First-principles data

Fe2Co3 [I4/mmm]
functional: MS1
magnetic moment: 10.98 μB/formula unit

CrTi2HfN4 [R3m]
functional: DFT (r2SCAN)
remark: another spin order may be lower
magnetic moment: 2.20 μB/formula unit

Fe1 O2 Tl1 [R$\bar{3}$c]
functional: r2SCAN+rVV10
magnetic moment: 0.00 μB/formula unit

Fe2 O7 Pt2 [P$\bar{1}$]
functional: r2SCAN+U
magnetic moment: 0.00 μB/formula unit